DFT results

PS in C2/c (at 1 GPa) was studied in r2SCAN+D3(BJ), where its wavenumber of the lowest-lying optical phonon at the Brillouin zone centre (negative if imaginary) equals 11.78 cm-1. Within r2SCAN+rVV10, Ca3Sb2 in Pnma is found to have a calculated E_gap of 1.01 eV. Within r2SCAN, Pd2Co7La3 in R-3m is found to have a magnetic moment of 0.15 μB per atom. The (01-12) facet of Ni2YLaP2 in P-3m1 (Ni-terminated, with P beneath) was studied in r2SCAN, where its outward relaxation of surface Ni atoms relative to the slab center equals -0.33 angstrom. Within r2SCAN, Y4GeSe3 in I4/mmm is found to have a germanium electric field gradient (Vzz) of -2.91 ×10²¹ V/m², a Ge quadrupolar asymmetry parameter ηQ of 0.00, a Ge quadrupolar coupling magnitude of 13.8 MHz and a Ge NQR frequency ν_NQR (highest line) of 2.30 MHz. Mg2LaSrO3F3 in Pmc2_1 was studied in r2SCAN+U, scaled to measurement, where its Mn²⁺ luminescence energy from r2SCAN+U equals 1.79 eV. Within r2SCAN, MgCa5S6 in C2/m is found to have an E_form of -2.31 eV per atom. Sc4CaSrO8 in F-43m (+1.5% biaxial strain in the (110) plane) was studied in PET-OMat-S (machine-learned potential) (remark: without LO-TO splitting), where its ω_max(Γ) equals 607 cm-1. Be2Sn2As3P in C2 was studied in r2SCAN (remark: signs depend on the cell's orientation), where its electro-optical coefficient r61 equals -0.98 pm/V, its electro-optical coefficient r43 equals 0.86 pm/V, its electro-optical coefficient r41 equals 0.84 pm/V, its electro-optical coefficient r32 equals 0.70 pm/V, its electro-optical coefficient r12 equals -0.69 pm/V and its electro-optical coefficient r52 equals 0.43 pm/V. Mo2La3N6 in I4/mmm was studied in r2SCAN, where its volume equals 14.6 Å³/atom. InAgSe2 in R-3m was studied in PBEsol+D3(BJ), where its calculated E_gap equals 0.00 eV. Measurements on InAgSe2 (chalcopyrite, I-42d) find a band gap of 1.24 eV (direct). The bismuth vacancy (V_Bi) in Bi4SiSe7 in P-3m1 (site 2d at 1/3 2/3 0.15) was studied in r2SCAN+rVV10 with HSE06 band edges (remark: further charges may be stable; By its imaginary polar vibration the perfect crystal would distort at 0 K, and these numbers are for the undistorted form), where its number of unpaired electrons per defect of charge +1 equals 0.00, its number of unpaired electrons per defect of charge 0 equals 1 and its number of unpaired electrons per defect of charge -1 equals 0.00.